Calculated properties

crystal, symmetry, method, "share of the positive part of the expansion at 300 K that modes with a negative Grüneisen parameter cancel, by r2SCAN+U [%]", mean linear thermal expansion at 300 K in the full quasi-harmonic approximation by r2SCAN+U [10⁻⁶/K]
Li5Cr2V5O12, P1, r²SCAN+U, 0.00, 10.6